Simulation summary

1. Y4Ge2N (space group I4/mmm): r2SCAN mean Bader basin volume V_Bader of Y 16.6 Å³, mean Bader basin volume V_Bader of Ge 39.2 Å³, mean Bader basin volume V_Bader of N 14.8 Å³
2. cubic Ta2WMn (space group Fm-3m): r2SCAN mean Bader basin volume V_Bader of Ta 14.8 Å³, mean Bader basin volume V_Bader of W 19.4 Å³, mean Bader basin volume V_Bader of Mn 13.5 Å³
3. monoclinic Gd(OH)2I (space group P2_1/m): r²SCAN+rVV10 mean Bader basin volume V_Bader of Gd 15.2 Å³, mean Bader basin volume V_Bader of O 13.8 Å³, mean Bader basin volume V_Bader of H 2.4 Å³, mean Bader basin volume V_Bader of I 38.3 Å³
4. orthorhombic Ba4AgI5 (space group Immm): r²SCAN+rVV10 mean Bader basin volume V_Bader of Ag 52.3 Å³, mean Bader basin volume V_Bader of Ba 31.0 Å³, mean Bader basin volume V_Bader of I 55.4 Å³
5. Ti3Ta (space group Imm2): r2SCAN mean Bader basin volume V_Bader of Ti 14.5 Å³, mean Bader basin volume V_Bader of Ta 26.9 Å³
6. cubic HfNi4Ag (space group F-43m): r2SCAN mean Bader basin volume V_Bader of Hf 12.7 Å³, mean Bader basin volume V_Bader of Ni 12.1 Å³, mean Bader basin volume V_Bader of Ag 16.1 Å³
7. orthorhombic ZrTaPd4 (space group Cmmm): r2SCAN mean Bader basin volume V_Bader of Zr 12.4 Å³, mean Bader basin volume V_Bader of Ta 13.9 Å³, mean Bader basin volume V_Bader of Pd 18.1 Å³
8. trigonal KCaAcCl6 (space group P-31c): r²SCAN+rVV10 mean Bader basin volume V_Bader of K 21.9 Å³, mean Bader basin volume V_Bader of Ca 13.1 Å³, mean Bader basin volume V_Bader of Ac 24.9 Å³, mean Bader basin volume V_Bader of Cl 37.8 Å³